Simulation summary

With DFT (r2SCAN), we obtain for HfMnSi (space group I4/mmm) a unit cell volume (Z = 4) of 185.0 Å³.
With rev-vdW-DF2, we obtain for TiP-type ZrAs (space group P63/mmc) a unit cell volume of 162.8 Å³ and a number of formula units Z of 4.
With hybrid DFT (HSE06), we obtain for NaPO3 (space group C2) a unit cell volume of 269.4 Å³ and a number of formula units Z of 4.
Calculations on Ge3SiC6 (space group R3m) with GFN1-xTB (tight binding) yield a unit cell volume (hexagonal axes) of 341.7 Å³ and a number of atoms in the cell of 30.
With DFT (r2SCAN), we obtain for MnAuSi2 (space group P4/nmm) a unit cell volume (Z = 20) of 1050 Å³ and a volume per atom of 13.12 Å³.
Calculations on Bi5O7F (space group C2/m) with r²SCAN+rVV10 yield a unit cell volume (52 atoms) of 889.2 Å³.
With RPBE, we obtain for FeCo2Ni (space group P4/mmm) a unit cell volume of 46.27 Å³, a number of formula units Z of 1 and a volume per atom of 11.57 Å³.
With DFT-PBEsol, we obtain for Ca5S4Se (space group C2/m) a unit cell volume of 458.2 Å³ and a number of formula units Z of 2.
Calculations on Rb5Ni2Pd3F15 (space group R-3m) with r²SCAN+U yield a unit cell volume (hexagonal axes, Z = 3) of 1117 Å³ and a volume per atom of 14.89 Å³.
Calculations on InAl4N5 (space group I-4) with PET-OMAD-S (machine-learned potential) yield a unit cell volume (20 atoms) of 226.7 Å³ and a volume per atom of 11.34 Å³.
With PET-OMat-S+D3(BJ) (machine-learned potential), we obtain for CaBiTeSeBr (space group C2/m) a unit cell volume (20 atoms) of 647.8 Å³ and a volume per atom of 32.39 Å³.
Calculations on HfSnS2Se2 (space group Cm) with DFT (LDA) yield a unit cell volume of 276.7 Å³, a number of atoms in the cell of 12 and a volume per atom of 23.06 Å³.
With DFT (r2SCAN), we obtain for KAuP (space group P63/mmc) a unit cell volume of 151.7 Å³, a number of formula units Z of 2 and a volume per atom of 25.29 Å³.
With DFT-PBEsol, we obtain for LiLaW2Se8 (space group I-4) a unit cell volume of 631.9 Å³ and a number of atoms in the cell of 24.
With PET-OMat-S (machine-learned potential), we obtain for GdZn2Al2 (space group I4/mmm) a unit cell volume of 188.0 Å³, a number of formula units Z of 2 and a volume per atom of 18.80 Å³.
With PET-OMat-S+D3(BJ) (machine-learned potential), we obtain for Ga5P4As (space group Imm2) a unit cell volume of 413.7 Å³ and a number of formula units Z of 2.
Calculations on Rb3Ga5Al4 (space group I-4m2) with DFT (r2SCAN) yield a unit cell volume of 607.4 Å³ and a number of atoms in the cell of 24.
Calculations on Fe3Co5 (space group Cmmm) with DFT (r2SCAN) yield a unit cell volume of 180.8 Å³ and a number of atoms in the cell of 16.
Calculations on HfSn2 (space group I4/mmm) with DFT (r2SCAN) yield a unit cell volume of 135.4 Å³ and a number of atoms in the cell of 6.
Calculations on Fe6PdNi (space group P4/mmm) with EAM (force field) (remark: doubtful: it relaxed to a cell whose proportions differ from the given one's by over 8%) yield a unit cell volume (Z = 1) of 95.93 Å³ and a volume per atom of 11.99 Å³.
Calculations on Heusler Co2TiSn with PBE+D3 yield a unit cell volume (16 atoms) of 217.9 Å³.
With SG4, we obtain for Pb3CdSe4 (space group I4/mmm) a unit cell volume of 428.6 Å³ and a number of formula units Z of 2.
With DFT-PBE, we obtain for Si7Ge (space group P-43m) a unit cell volume of 166.4 Å³ and a number of formula units Z of 1.
With DFT-PBEsol, we obtain for WVSi4 (space group P4/mmm) a unit cell volume (6 atoms) of 78.08 Å³ and a volume per atom of 13.01 Å³.